Simulation summary

[r2SCAN meta-GGA] BaCaCu2Si2 [P-3m1]: R at λ = 450 nm = 51 %, R at λ = 550 nm = 55 %, R at λ = 633 nm = 61 %, R at λ = 650 nm = 62 %
[r2SCAN meta-GGA] Ti2RhZn [P4/mmm]: R at λ = 450 nm = 44 %, R at λ = 550 nm = 50 %, R at λ = 633 nm = 56 %, R at λ = 650 nm = 57 %